Calculations on Be1 Cd1 Se1 Te3 Zn2 (space group Pm) with DFT (PBEsol) (remark: doubtful) yield a mean high-frequency relative permittivity of 8.388 and a direction-averaged n(0) of 2.896. With r2SCAN meta-GGA, we obtain for Al2 Be1 Se4 (space group I-4) a mean high-frequency relative permittivity of 5.533, a direction-averaged n(0) of 2.352 and a ne − no of 0.008. Calculations on Sr2AuP (space group Fm-3m) with SOGGA (remark: doubtful) yield a mean high-frequency relative permittivity of 24.70 and a direction-averaged n(0) of 4.970. With DFT (PBEsol), we obtain for MgZn4Se4Te (space group Imm2) (remark: doubtful) a mean high-frequency relative permittivity of 7.165, a mean κ_lat (T = 300 K) of 8.114 W m-1 K-1, an average κL at 300 K (isotopically pure) of 8.399 W m-1 K-1 and a direction-averaged n(0) of 2.677.